(010) α-PbO2-type F2Zn surface, 2 F termination above Zn, from the bulk band edges by r²SCAN => conduction band minimum below the vacuum level 3.94 eV
CoSbS [Pbca], (001) surface, ending in Sb over Co, from the bulk band edges by HSE06 => conduction band minimum below the vacuum level 4.22 eV
Ba3CaRu2O9 [P-3m1], (01-11) surface, ending in Ba2O (out of Ba3O) over O, from the bulk band edges by HSE06 => conduction band minimum below the vacuum level 1.43 eV
Ca3Ga4O9 [Cmm2], (110) surface, ending in half a plane of O over Ga, from the bulk band edges by HSE06 => conduction band minimum below the vacuum level 3.12 eV
(110) Ir2Sb2TaY surface [Pmn2_1], 12.0 Å film by SCAN+rVV10 => conduction band minimum below the vacuum level 3.82 eV
(110) AsCdGeP surface [Cc], half a plane of As termination above Cd, from the bulk band edges by HSE06 => conduction band minimum below the vacuum level 3.66 eV
chalcopyrite CdSiAs2 [I-42d], (001) surface, ending in half a plane of As over CdSi, from the bulk band edges by r²SCAN => conduction band minimum below the vacuum level 4.25 eV; vs lab value: CdSiAs2 (chalcopyrite, I-42d): surface electron affinity = 3.85 eV
HNbS2, two-dimensional structure, two layers, turned 180°, S over Nb by TASK => conduction band minimum below the vacuum level 4.15 eV